DFT results

## Sr5Al2Si2N8 (space group Pbcn)
DFT (r2SCAN) results
hole mass (along c): 1.1 m_e
hole mass (along b): 2.1 m_e
hole mass (along a): 10 m_e

## Zn3Fe3(AsO4)4 (space group P21/c)
r2SCAN+U results
hole mass (along b): 28 m_e

## Ca8Fe5Al3O20 (space group P1)
r2SCAN+U results
hole mass (along c): 1.0 m_e
hole mass (along a): 15 m_e

## A-type Eu2O3 (space group P-3m1)
DFT (r2SCAN) results
hole mass (in the ab plane): 2.6 m_e
hole mass (along c): 3.7 m_e

## double perovskite La2MgPtO6
DFT (r2SCAN) results
hole mass (along b): 2.1 m_e
hole mass (at 3° from the normal to the bc plane): 2.6 m_e
hole mass (at 3° from c): 2.9 m_e

## AgSb2F12 (space group P-1)
r2SCAN+rVV10 results
hole mass (at 34° from the normal to the ac plane): 9.1 m_e

## Cs3PmAc2Se6 (space group C2/m)
r2SCAN+rVV10 results
hole mass (along a): 0.94 m_e
hole mass (along b): 0.96 m_e
hole mass (normal to the ab plane): 3.2 m_e

## Ba2Sc2(B2O5)(BO3)2 (space group C2/c)
DFT (r2SCAN) results
hole mass (at 6° from a): 1.9 m_e
hole mass (along b): 3.5 m_e
hole mass (at 6° from the normal to the ab plane): 11 m_e

## Cu5Mn2(PO4)4(OH)2 (space group P-1)
r2SCAN+U results
hole mass (at 7° from b): 19 m_e

## Cs2HgOsF6 (space group C2/m)
DFT (r2SCAN) results
hole mass (along b): 20 m_e

## Bi4V2O11 (space group P1)
DFT (r2SCAN) results
hole mass (at 11° from b): 3.1 m_e
hole mass (at 14° from the normal to the bc plane): 5.4 m_e
hole mass (at 5° from the normal to the ab plane): 34 m_e

## Cs2ReClF6 (space group C2/m)
DFT (r2SCAN) results
hole mass (at 10° from c): 18 m_e
hole mass (along b): 35 m_e

## alluaudite NaFe3(PO4)3
r2SCAN+U results
hole mass (along b): 7.3 m_e
hole mass (along c): 25 m_e

## BZT (Ba3ZnTa2O9)
DFT (r2SCAN) results
hole mass (in the ab plane): 1.9 m_e
hole mass (along c): 2.1 m_e

## C5H9NOS (space group P2_1/c)
r2SCAN+rVV10 results
hole mass (at 2° from c): 2.8 m_e
hole mass (along b): 15 m_e
hole mass (at 2° from the normal to the bc plane): 16 m_e

## Na2Co2MnO6 (space group C2/m)
r2SCAN+U results
hole mass (at 18° from [10−1]): 3.3 m_e
hole mass (at 9° from [101]): 3.8 m_e
hole mass (along b): 4.5 m_e